{"compound": "La-Au-Ga compound La₃AuGa₂", "space_group": "P4/mmm, no. 123", "system": "-0.75% (001) biaxial strain", "method": "PBEsol", "remark": "without LO-TO splitting", "highest zone-center phonon frequency [cm-1]": 132}
{"compound": "SmAgPb", "space_group": "P63mc", "method": "r2SCAN", "elastic constant (C11) [GPa]": 128, "elastic constant (C12) [GPa]": 64.1, "elastic constant (C13) [GPa]": 37.2, "elastic constant (C33) [GPa]": 103, "elastic constant (C44) [GPa]": 45.7}
{"compound": "lutetium protactinium oxide (LuPaO₄)", "space_group": "P4/mmm, no. 123", "method": "r2SCAN", "shear modulus [GPa]": 95, "Young's modulus [GPa]": 249}
{"compound": "Hf4Ni3P8", "space_group": "P-4m2", "method": "r2SCAN", "interband ε2 (3 eV)": 16, "interband ε2 (5 eV)": 9.8}
{"compound": "β-Ta", "space_group": "P4₂/mnm, no. 136", "system": "at T = 300 K", "method": "r2SCAN", "frequency below which heat is carried (50%) [cm-1]": 56, "frequency below which heat is carried (90%) [cm-1]": 130}
{"compound": "C18H6Ca3O12", "space_group": "R-3", "method": "r2SCAN+rVV10 shifted to the HSE06 gap", "refractive index at long wavelengths": 1.78, "electronic permittivity": 3.15, "refractive index at 589 nm": 1.82, "birefringence at long wavelengths": 0.392, "birefringence at 589 nm": 0.444, "Abbe number": 22}
{"compound": "Y₁₄Ge₄O₂₉F₅", "space_group": "P1, no. 1", "method": "HSE06", "sizes of the largest moments within atomic spheres (O) [μB]": 0.83}
{"compound": "molybdenum oxide (MoO₃)", "space_group": "Cmcm, no. 63", "system": "+0.5% strain applied along the [010] axis", "method": "r2SCAN+rVV10", "longest distance from Mo to its first shell of neighbours [Å]": 1.669, "mean transverse strain [%]": -0.030}
{"compound": "CaAl₂O₄-II", "system": "Al_Ca defect, site 4e, (x, y, z) = (0.0, 0.21, 0.13), μ limit with the lowest defect E_form", "method": "r2SCAN with HSE06 band edges", "formation energy with Fermi level at valence band top (charge +1) [eV]": -2.12, "formation energy with Fermi level at valence band top (charge 0) [eV]": 3.27, "formation energy with Fermi level at valence band top (charge -1) [eV]": 8.79}
{"compound": "potassium terbium yttrium sulfide (K₃TbY₂S₆)", "space_group": "C2/m, no. 12", "method": "r2SCAN+rVV10", "remark": "4f levels left out", "energy above hull [meV/atom]": 0.0, "density [g/cm³]": 3.50}
{"compound": "LiMoP₂O₇", "space_group": "P2₁, no. 4", "method": "r2SCAN+U", "field gradient Vzz (Li) [×10²¹ V/m²]": 0.142, "field gradient's asymmetry (Li)": 0.88, "quadrupole coupling size (Li) [MHz]": 0.137, "highest NQR line (Li) [MHz]": 0.077, "field gradient Vzz (Mo) [×10²¹ V/m²]": 1.82, "field gradient's asymmetry (Mo)": 0.79}
{"compound": "ordered In₀.₅Ga₀.₅Sn", "space_group": "P4/mmm, no. 123", "method": "r2SCAN", "remark": "elastically unstable", "density [g/cm³]": 6.99}
{"compound": "BaCa3Zn4Sn4", "space_group": "Cm", "method": "PBEsol", "formation energy [eV/atom]": -0.5}
{"compound": "Pd7GaP2Te2", "space_group": "I4/mmm", "method": "r2SCAN", "volume [Å³/atom]": 18}
{"compound": "magnesium manganese vanadium oxide (MgMnV₂O₆)", "space_group": "Cm, no. 8", "method": "r2SCAN+U", "mean Bader basin volume (Mg) [Å³]": 5.0, "mean Bader basin volume (Mn) [Å³]": 12.3, "mean Bader basin volume (V) [Å³]": 7.2, "mean Bader basin volume (O) [Å³]": 15.1}
{"compound": "LaAu3In4", "space_group": "P4/mmm", "system": "(112) surface, ending in Au over 2 In", "method": "r2SCAN", "outer atoms move out from slab middle (Au) [Å]": -0.57}
{"compound": "actinium mercury sulfide (Ac₂HgS₄)", "space_group": "C2/m, no. 12", "method": "r2SCAN+rVV10", "nearest neighbours (Hg–S) [Å]": 2.32, "nearest neighbours (Ac–S) [Å]": 2.88}
{"compound": "CaFe2O4-type CaCo₂O₄", "system": "Caᵢ defect", "method": "r2SCAN with HSE06 band edges", "remark": "further charges may be stable", "transition level above valence band (+2/+1) [eV]": 1.61, "transition level below conduction band (+2/+1) [eV]": 1.95}
{"compound": "silver tantalum fluoride (AgTa₂F₁₂)", "space_group": "P1̄, no. 2", "system": "neutral v_Ta defect, μ_Ta at the Ta-rich limit", "method": "r2SCAN+rVV10", "unrelaxed formation energy [eV]": 24.72}
{"compound": "hexagonal KLiSO₄", "method": "r2SCAN", "remark": "signs depend on the cell's orientation", "second-harmonic coefficient (d33) [pm/V]": 0.72, "second-harmonic coefficient (d31) [pm/V]": -0.46}
{"compound": "yttrium copper aluminum germanide (Y₂Cu₃AlGe₄)", "space_group": "P4̄m2, no. 115", "method": "r2SCAN", "colour CIELAB (L*)": 78, "colour CIELAB (a*)": 0.00, "colour CIELAB (b*)": 2, "colour CIELAB (C*)": 2}
{"compound": "BaMg₂CdAl₂Ge₂O₁₀F₂", "space_group": "C2, no. 5", "method": "HSE06", "calculated least direct gap [eV]": 5.19, "density [g/cm³]": 4.35, "energy above competing phases [meV/atom]": 1}
{"compound": "PdSeO4", "space_group": "C2/c", "system": "Co on Pd's site, in equilibrium with the phases into which the crystal would decompose", "method": "r2SCAN with HSE06 band edges", "formation energy with Fermi level in mid gap [eV]": 0.62}
{"compound": "strontium rhodium silicide (SrRhSi₃)", "space_group": "I4mm, no. 107", "method": "r2SCAN", "wavelength (dip in reflectance) [nm]": 480, "reflectance (dip in reflectance) [%]": 42}
{"compound": "Ca-Ni-Cu compound CaNi₄Cu₈", "space_group": "I4/mmm, no. 139", "method": "r2SCAN", "absorption of a small sphere in water (400 to 700 nm) [μm²/μm³]": 18, "absorption of a small sphere in water (700 to 1350 nm) [μm²/μm³]": 5.2}
{"compound": "GaAs0.5625P0.4375/In0.5625Al0.4375As0.0625P0.9375 on AlAs(001)", "method": "HSE06 + spin-orbit coupling", "electron barrier from the first layer into the second [eV]": 0.011, "hole barrier from the first layer into the second [eV]": 0.537, "calculated first layer's gap [eV]": 1.633, "calculated second layer's gap [eV]": 2.181}
{"compound": "molybdenum carbide (Mo₂C)", "space_group": "P3̄1m, no. 162", "system": "bismuth dissolved at low concentration", "method": "r2SCAN", "remark": "it replaces Mo; with a chemical potential of -0.02 eV for the replaced atom", "heat of solution from its element [eV]": 4.98}
{"compound": "copper gallium chromium telluride (CuGaCr₄Te₈)", "space_group": "F4̄3m, no. 216", "method": "r2SCAN+rVV10", "shear modulus [GPa]": 28.0, "Young's modulus [GPa]": 72.8, "Poisson ratio": 0.30, "density [g/cm³]": 6.28, "hydrostatic bulk modulus [GPa]": 61.0, "universal anisotropy index": 0.09}
{"compound": "potassium silver lead chloride (K₃Ag₂PbCl₉)", "space_group": "P3̄m1, no. 164", "method": "HSE06", "calculated band gap with spin-orbit coupling [eV]": 0.00}
{"compound": "amorphous Si57N43 at 2.510 g/cm³", "method": "r2SCAN+rVV10", "remark": "a learned potential made the glass; this method failed its lab check; its conductivities tend to be low", "Allen-Feldman thermal conductivity (100 K) [W/(m K)]": 0.423, "Allen-Feldman thermal conductivity (150 K) [W/(m K)]": 0.637, "Allen-Feldman thermal conductivity (200 K) [W/(m K)]": 0.786, "Allen-Feldman thermal conductivity (250 K) [W/(m K)]": 0.887, "Allen-Feldman thermal conductivity (400 K) [W/(m K)]": 1.05, "Allen-Feldman thermal conductivity (500 K) [W/(m K)]": 1.10}
{"compound": "V-Fe-Al compound VFe₄Al₃", "space_group": "P4/mmm, no. 123", "method": "r2SCAN", "states at the Fermi level per eV per atom of its element (V 3d)": 0.18, "states at the Fermi level per eV per atom of its element (Fe 3d)": 0.65, "states at the Fermi level per eV per atom of its element (Al 3p)": 0.10}
{"compound": "lanthanum nickel manganese germanide (La₂Ni₃MnGe₄)", "space_group": "P4̄m2, no. 115", "method": "PBEsol", "formation energy [eV/atom]": -0.7}